Calculated properties

## La3YO6 (R-3), interstitial O
HSE06 results
remark: further charges may be stable
ε(2-/0) − E$_v$: 2.12 eV
E$_c$ − ε(2-/0): 3.27 eV

## (H3O)LiSO4 (Pna21), H vacancy, site 4a at 0.01 0.18 0.48
r2SCAN with HSE06 band edges results
remark: further charges may be stable
ε(-/0) − E$_v$: 2.40 eV
E$_c$ − ε(-/0): 5.29 eV

## SrLaAgSe$_2$S (Cmcm, orthorhombic), H at an interstitial site
r2SCAN+rVV10 with HSE06 band edges results
ε(-/+) − E$_v$: 1.34 eV
E$_c$ − ε(-/+): 0.97 eV

## non-crystalline O-Ta (28.6 at.% Ta, balance O), Te-for-Ta substitution, mean over sites
r2SCAN results
remark: the same calculation in HSE06 failed its lab check; a learned potential made the glass
ε(0/+) − E$_v$: 2.27 eV
ε(-/0) − E$_v$: 1.18 eV
ε(-/+) − E$_v$: 1.73 eV